First-principles data

Task: estimate the r²SCAN+rVV10 result for Pb(HF)2(AsF6)2 (P-1).
Answer: energy above hull 15 meV/atom, cohesive energy 3.63 eV/atom, density 4.03 g/cm³ and formation energy with spin-orbit coupling -2.227 eV/atom

Task: estimate the DFT (PBEsol) result for the point defect Ti(Lu) in scheelite-type lutetium orthovanadate (I41/a) (1 of 4 replaced).
Answer: net spin moment of the cell 0.990 μB and largest spin moment on one atom 0.254 μB